{"formula": "Nd2SiO5", "sg": "C2/c, monoclinic", "xc": "r²SCAN", "unit cell volume [Å³]": 936.3, "number of atoms in the cell": 64}
{"formula": "YBi3S4Se2", "sg": "Pm, monoclinic", "xc": "r2SCAN+D3(BJ)", "volume of the conventional unit cell (10 atoms) [Å³]": 270.0}
{"formula": "TiPbSe", "sg": "P4/nmm, tetragonal", "xc": "GGA-PBEsol", "cell volume (6 atoms) [Å³]": 127.6}
{"formula": "Cs4Ca4AsPSb2", "sg": "I4mm, tetragonal", "xc": "r2SCAN-L", "cell volume [Å³]": 940.5, "number of formula units Z": 2}
{"formula": "GaAlNAs", "sg": "P3m1", "xc": "SevenNet-l3i5 (machine-learned potential)", "unit cell volume (Z = 2) [Å³]": 132.6}
{"formula": "Ba4EuGa5Pb", "sg": "Amm2, orthorhombic", "xc": "PBE+U", "cell volume V [Å³]": 679.4, "number of atoms in the cell": 22}
{"formula": "SrBe3O4", "sg": "R3, rhombohedral", "xc": "r²SCAN", "cell volume V (hexagonal axes) [Å³]": 246.2, "number of formula units Z": 3}
{"formula": "Pb3GeS3Se", "sg": "Pmmm, orthorhombic", "xc": "r²SCAN", "unit cell volume (8 atoms) [Å³]": 205.7}
{"formula": "Mg4IrRhGe2", "sg": "P-6m2, hexagonal", "xc": "optB88-vdW", "unit cell volume (8 atoms) [Å³]": 140.0, "volume per atom [Å³]": 17.50}
{"formula": "Y3Pt2Ga", "sg": "P4/mmm", "xc": "HSE12s", "unit cell volume [Å³]": 131.6, "number of formula units Z": 1}
{"formula": "Lu3AlO6", "sg": "Cmc2_1, orthorhombic", "xc": "r²SCAN", "unit cell volume (Z = 4) [Å³]": 495.7}
{"formula": "LiCu3I4", "sg": "Pnma, orthorhombic", "xc": "HSE06+D3", "cell volume [Å³]": 860.5, "number of formula units Z": 4}
{"formula": "PrNiSi", "sg": "P4/nmm", "xc": "GGA-PBEsol", "conventional cell volume [Å³]": 107.2, "number of formula units Z": 2}
{"formula": "HgSnSe", "sg": "P4/nmm, tetragonal", "xc": "PET-OMat-S (machine-learned potential)", "remark": "doubtful: it relaxed to a cell whose proportions differ from the given one's by over 8%", "unit cell volume (Z = 2) [Å³]": 189.8}
{"formula": "FeB4", "sg": "Pnnm", "xc": "MACE-MPA-0 (machine-learned potential)", "unit cell volume [Å³]": 70.39, "number of atoms in the cell": 10, "volume per atom [Å³]": 7.039}
{"formula": "TiZr3S6Se2", "sg": "R-3m", "xc": "WC", "unit cell volume (hexagonal axes) [Å³]": 807.8, "number of formula units Z": 3}
{"formula": "ordered PtS0.5Se1.25Te0.25", "sg": "P3m1, trigonal", "xc": "rVV10", "volume of the conventional unit cell [Å³]": 259.8, "number of atoms in the cell": 12}
{"formula": "B6N5As", "sg": "Cm, monoclinic", "xc": "r²SCAN", "unit cell volume (Z = 2) [Å³]": 170.0}
{"formula": "zinc-blende AlN", "xc": "PET-OMAD-S+D3(BJ) (machine-learned potential)", "volume of the conventional unit cell (Z = 4) [Å³]": 82.48}
{"formula": "La2O2(SO4)", "sg": "C2/c, monoclinic", "xc": "vdW-DF3-opt2", "conventional cell volume (36 atoms) [Å³]": 490.3}
{"formula": "RbLiMn2P2", "sg": "P4/nmm, tetragonal", "xc": "r2SCAN+rVV10", "unit cell volume [Å³]": 240.6, "number of formula units Z": 2, "volume per atom [Å³]": 20.05}
{"formula": "Mn2VI6", "sg": "C2/m, monoclinic", "xc": "r2SCAN+U+rVV10", "cell volume [Å³]": 605.2, "number of formula units Z": 2, "volume per atom [Å³]": 33.62}
{"formula": "Tl2IF", "sg": "Pnma, orthorhombic", "xc": "r2SCAN+rVV10", "cell volume V (Z = 4) [Å³]": 471.2, "volume per atom [Å³]": 29.45}
{"formula": "BeAlB2", "sg": "Cmcm", "xc": "LDA", "unit cell volume [Å³]": 128.6, "number of formula units Z": 4}